[r2SCAN] intermetallic Fe2Pt(112) surface in I4_1/amd, No. 141: surface energy = 2.13 J/m²
[r2SCAN] Cs8W3TeO16 in Pm, (010) surface: surface energy = 0.23 J/m²
[r2SCAN] silver copper aluminum sulfide AgCuAl2S4 in I-4, No. 82, (110) surface plane: surface energy = 0.81 J/m²
[rMS-RPBEl] intermetallic IrAl3(0001) surface in P6_3/mmc, No. 194, film thickness 15.5 Å: surface energy = 1.59 J/m²
[r2SCAN] MnSc2Se2S2 in Imma, (110) surface (remark: may be polar): surface energy = 0.71 J/m²
[PBEsol] zirconium vanadium chromium arsenide Zr3V2CrAs3 in I4/mmm, No. 139, (114) surface plane: surface energy = 1.74 J/m²
[r2SCAN] intermetallic Co3Ga(100) surface in Fm-3m, No. 225, half a plane of Co termination above CoGa: surface energy = 2.29 J/m²
[r2SCAN+rVV10] C14H18Cu2N2O14(1-10) surface in P-1, No. 2, O (out of CO) termination above H (out of 3 H), half a plane of H, half a plane of O, half a plane of C, half a plane of O, half a plane of H, 2 H (out of 3 H), CO, C (out of CO) and C2H2: surface energy = 0.36 J/m²
[r2SCAN+rVV10] Sc5Te3 in P63/mcm, (11-20) surface: surface energy = 0.88 J/m²
[HSE06] FeCo3Ni8 in P-31m, (10-10) surface, 11.0 Å film (remark: doubtful: it includes the strain energy of another functional's geometry): surface energy = 1.61 J/m²
[r2SCAN] lithium copper fluoride Li3CuF6 in R-3, No. 148, (11-20) surface plane: surface energy = 0.43 J/m²
[r2SCAN] wurtzite-stannite Cu2ZnGeS4 in Pmn21, (010) surface: surface energy = 0.28 J/m²